First-principles data

Q: What does PET-MAD-S 1.6 (machine-learned potential) give for Ti3AgS6 in R-3?
A: The volume of the unit cell (hexagonal axes, 30 atoms) is 588.9 Å³ and the volume per atom is 19.63 Å³.

Task: estimate the r2SCAN+rVV10 result for Li4Al3Si3O12Cl in P-43n.
Answer: volume of the unit cell (46 atoms) 590.6 Å³

Q: What does vdW-DF give for 6H-cadmium(II) iodide in P3̄m1?
A: The volume of the unit cell (Z = 3) is 367.7 Å³ and the volume per atom is 40.86 Å³.

Q: What does DFT-LDA give for the tantalum niobium oxide TaNbO₅ in Pmm2?
A: The volume of the unit cell (Z = 2) is 189.4 Å³.

Task: estimate the DFT (PBEsol) result for the lanthanum palladium silicide LaPdSi in I4₁md.
Answer: volume of the unit cell 260.0 Å³, number of atoms in the cell 12 and volume per atom 21.67 Å³

Task: estimate the DFT (PBE) result for Cs₄IBr₃ in Im3̄m.
Answer: volume of the unit cell 670.9 Å³ and number of formula units Z 2

Q: What does r2SCAN meta-GGA give for HfNb3Ag4Ge8 in I4mm?
A: The volume of the unit cell is 545.0 Å³ and the number of atoms in the cell is 32.

Q: What does r2SCAN meta-GGA give for GdHoO₂Se in P3m1?
A: The volume of the unit cell is 87.30 Å³ and the number of formula units Z is 1.

Task: estimate the r2SCAN meta-GGA result for BaSrPrSbO₆ in F4̄3m.
Answer: volume of the unit cell 633.2 Å³ and number of formula units Z 4

Q: What does r2SCAN meta-GGA give for intermetallic CoPd in Pm3̄m?
A: The volume of the unit cell (2 atoms) is 27.49 Å³ and the volume per atom is 13.74 Å³.

Q: What does PET-OMat-S (machine-learned potential) give for the cesium gold scandium iodide Cs₂AuScI₆ in P4/mmm?
A: The volume of the unit cell (Z = 1) is 449.1 Å³ and the volume per atom is 44.91 Å³.

Task: estimate the DFT-LDA result for intermetallic HfCdGa₂ in P4/mmm.
Answer: volume of the unit cell 68.08 Å³, number of atoms in the cell 4 and volume per atom 17.02 Å³

Q: What does DFT-LDA give for Pb (metallic lead) in Im3̄m?
A: The volume of the unit cell is 59.14 Å³, the number of atoms in the cell is 2 and the volume per atom is 29.57 Å³.

Task: estimate the DFT (PBE) result for HfVGe2 in R-3m.
Answer: volume of the unit cell (hexagonal axes) 215.1 Å³ and number of formula units Z 3

Task: estimate the HSE06+D3 result for ThZnAsN in R-3m.
Answer: volume of the unit cell (hexagonal axes, 24 atoms) 448.3 Å³

Task: estimate the PET-OMat-S (machine-learned potential) result for SiC in Pnnm.
Answer: volume of the unit cell 87.81 Å³ and number of formula units Z 4

Q: What does WC give for Rb₂PbBr₂I₂ in I4/mmm?
A: The volume of the unit cell (Z = 2) is 609.7 Å³.

Q: What does SG4 give for intermetallic V₂Mn₃CoPb₂ in R3m?
A: The volume of the unit cell (hexagonal axes, Z = 3) is 327.2 Å³ and the volume per atom is 13.63 Å³.

Task: estimate the r2SCAN meta-GGA result for sudburyite (PdSb) in P63/mmc.
Answer: volume of the unit cell 82.52 Å³ and number of atoms in the cell 4

Task: estimate the rev-vdW-DF2 result for intermetallic Rh₃Cu in P4/mmm.
Answer: volume of the unit cell 53.33 Å³ and number of formula units Z 1

Q: What does MACE-MPA-0 (machine-learned potential) give for paraelectric lithium metatantalate?
A: The volume of the unit cell (hexagonal axes) is 328.5 Å³, the number of formula units Z is 6 and the volume per atom is 10.95 Å³.

Task: estimate the vdW-DF2 result for the barium lutetium selenide Ba₃Lu₂Se₆ in I4/mmm.
Answer: volume of the unit cell 774.4 Å³ and number of formula units Z 2

Q: What does HSE06 hybrid DFT give for Li₂CuBN₂ in P4₂/mnm?
A: The volume of the unit cell is 116.8 Å³, the number of formula units Z is 2 and the volume per atom is 9.730 Å³.

Q: What does PET-OMAD-S (machine-learned potential) give for Cd₃Mg₂S₃Te₂ in I4̄m2?
A: The volume of the unit cell is 551.3 Å³, the number of formula units Z is 2 and the volume per atom is 27.57 Å³.